First-principles data

With r2SCAN+rVV10, we obtain for K4GeSe4 [P-43n] a unit cell volume of 2297 Å³, a number of formula units Z of 8 and a volume per atom of 31.90 Å³.

With SevenNet-0 (machine-learned potential), we obtain for LiAsO3 [R-3c] a unit-cell volume (hexagonal axes) of 351.2 Å³ and a number of atoms in the cell of 30.

Calculations on Na3Ba3Au2 [P-62m] with DFT (r2SCAN) yield a volume of the conventional unit cell of 298.8 Å³ and a number of atoms in the cell of 8.

Calculations on ZrHfNi2Ge4 [P4mm] with r2SCAN+rVV10 yield a cell volume of 126.4 Å³ and a number of formula units Z of 1.

Calculations on 2H-lead iodide with r2SCAN+rVV10 yield a unit cell volume of 127.0 Å³ and a number of atoms in the cell of 3.

With DFT-LDA, we obtain for BaPtZn2Si [I4mm] a cell volume of 193.4 Å³, a number of formula units Z of 2 and a volume per atom of 19.34 Å³.

With DFT (r2SCAN), we obtain for FeSi4P4 [P1] a volume of the conventional unit cell of 143.2 Å³, a number of atoms in the cell of 9 and a volume per atom of 15.91 Å³.

With DFT (r2SCAN), we obtain for B2 YIn [Pm-3m] a volume of the unit cell (2 atoms) of 52.94 Å³.

Calculations on Ba2CeO4 [Pbam] with DFT (r2SCAN) yield a unit cell volume (Z = 2) of 259.7 Å³ and a volume per atom of 18.55 Å³.

With hybrid DFT (HSE06), we obtain for MnWCr10 [P-1] a unit cell volume (12 atoms) of 138.1 Å³.

Calculations on Zn2PdPt3Si4 [C2] with DFT (r2SCAN) yield a unit cell volume (Z = 2) of 320.9 Å³.

With DFT (r2SCAN), we obtain for Ni2GeSi3 [R-3m] a unit cell volume (hexagonal axes, 36 atoms) of 490.0 Å³.

Calculations on CsAuP [C2/m] with r2SCAN+rVV10 yield a cell volume (12 atoms) of 350.8 Å³.

With DFT (r2SCAN), we obtain for BaMn2N2 [C2/c] a volume of the unit cell (Z = 4) of 299.0 Å³ and a volume per atom of 14.95 Å³.

With DFT (r2SCAN), we obtain for Sr3AgIn [Cmcm] a unit cell volume of 729.0 Å³ and a number of atoms in the cell of 20.

With r2SCAN50+SOC, we obtain for Zn2Si2Bi3Sb [C2] a unit cell volume (Z = 2) of 459.2 Å³.

With SevenNet-l3i5 (machine-learned potential), we obtain for Mg6As2BiSb [Ama2] a volume of the conventional unit cell of 1099 Å³ and a number of atoms in the cell of 40.

Calculations on YNpH4 [P4/mmm] with vdW-DF2 yield a unit cell volume of 76.67 Å³, a number of formula units Z of 1 and a volume per atom of 12.78 Å³.

Calculations on TiMoS3Se [R3m] with HSE06+D3(BJ) yield a volume of the conventional unit cell (hexagonal axes) of 319.3 Å³ and a number of formula units Z of 3.

With DFT (r2SCAN), we obtain for RhGeTe [P21/c] a unit cell volume (Z = 4) of 241.3 Å³.

Calculations on CsPaBr4 [C2/m] with r2SCAN+rVV10 yield a unit cell volume of 901.2 Å³ and a number of formula units Z of 4.

Calculations on gallium nitride [R-3m] with MACE-MPA-0 (machine-learned potential) yield a unit-cell volume (hexagonal axes, Z = 6) of 150.5 Å³.

Calculations on AgMg7V8O16 [P-1] with DFT (r2SCAN) yield a volume of the unit cell of 313.0 Å³ and a number of atoms in the cell of 32.

Calculations on B2 CoAl [Pm-3m] with AM05 yield a unit cell volume (2 atoms) of 22.46 Å³ and a volume per atom of 11.23 Å³.

Calculations on In3GaP3Sb [R3m] with DFT (PBEsol) yield a unit-cell volume (hexagonal axes, 24 atoms) of 627.3 Å³.

Calculations on Nb2W3 [Fmmm] with DFT (PBEsol) yield a unit-cell volume (20 atoms) of 325.2 Å³.

Calculations on TlInSn2Bi2 [Cm] with DFT (PBEsol) yield a volume of the unit cell (48 atoms) of 1360 Å³ and a volume per atom of 28.33 Å³.

With DFT (PBEsol), we obtain for PbHgF3 [R3c] a unit-cell volume (hexagonal axes, 30 atoms) of 514.7 Å³ and a volume per atom of 17.16 Å³.

With DFT (r2SCAN), we obtain for Ag3Cu3V2Te8 [R3m] a unit cell volume (hexagonal axes) of 1387 Å³, a number of formula units Z of 3 and a volume per atom of 28.89 Å³.

With DFT (PBEsol), we obtain for tetragonal zinc phosphide a unit cell volume of 715.6 Å³ and a number of formula units Z of 8.

Calculations on Cr2SnSe5 [P-1] with r2SCAN+rVV10 yield a volume of the unit cell of 716.5 Å³, a number of formula units Z of 4 and a volume per atom of 22.39 Å³.

Calculations on Rb2AgTaS4 [Fddd] with DFT (PBEsol) yield a volume of the unit cell of 1841 Å³ and a number of formula units Z of 8.